Formula & Space group & Method & Result \\
\hline
Cr$_4$Al$_3$ & I4/mmm & r²SCAN & energy above the convex hull 84 meV per atom; cohesive energy 3.65 eV atom⁻¹; DOS at the Fermi level 0.28 per eV per atom; unrenormalized Sommerfeld coefficient γ$_0$ 4.55 mJ/(mol K²); density 5.07 g/cc \\
YHf$_2$In$_4$ & I4/mmm & r²SCAN & energy above the convex hull 20 meV per atom; cohesive energy 4.16 eV atom⁻¹; DOS at the Fermi level 0.43 per eV per atom; unrenormalized Sommerfeld coefficient γ$_0$ 7.07 mJ/(mol K²); density 9.14 g/cc; energy of formation including the spin-orbit interaction -0.385 eV atom⁻¹ \\
ScRuGa2 & Fm-3m & r²SCAN & energy above the convex hull 74 meV per atom; cohesive energy 4.56 eV atom⁻¹; DOS at the Fermi level 0.41 per eV per atom; unrenormalized Sommerfeld coefficient γ$_0$ 3.88 mJ/(mol K²); density 7.76 g/cc \\
Zr$_2$Fe$_3$Co & P6$_3$/mmc & r²SCAN & energy above the convex hull 17 meV per atom; cohesive energy 5.23 eV atom⁻¹; DOS at the Fermi level 0.69 per eV per atom; unrenormalized Sommerfeld coefficient γ$_0$ 9.72 mJ/(mol K²); density 7.63 g/cc \\
Ca$_2$Pt$_3$AuZn$_4$ & P$\bar{4}$m2 & r²SCAN & energy above the convex hull 48 meV per atom; cohesive energy 3.76 eV atom⁻¹; DOS at the Fermi level 0.33 per eV per atom; unrenormalized Sommerfeld coefficient γ$_0$ 7.7 mJ/(mol K²); density 10.05 g/cc; energy of formation including the spin-orbit interaction -0.684 eV atom⁻¹ \\
La$_2$Fe$_2$Al & Cmmm & r²SCAN & energy above the convex hull 232 meV per atom; cohesive energy 4.12 eV atom⁻¹; DOS at the Fermi level 0.66 per eV per atom; unrenormalized Sommerfeld coefficient γ$_0$ 7.75 mJ/(mol K²); density 5.99 g/cc \\
Mn2Pd3Zn & P2/m & r²SCAN & energy above the convex hull 12 meV per atom; cohesive energy 3.92 eV atom⁻¹; DOS at the Fermi level 0.14 per eV per atom; unrenormalized Sommerfeld coefficient γ$_0$ 1.98 mJ/(mol K²); density 9.46 g/cc \\
Sr$_3$Ag$_2$Al$_7$ & R$\bar{3}$m & r²SCAN & energy above the convex hull 9 meV per atom; cohesive energy 3.31 eV atom⁻¹; DOS at the Fermi level 0.40 per eV per atom; unrenormalized Sommerfeld coefficient γ$_0$ 11.4 mJ/(mol K²); density 4.23 g/cc \\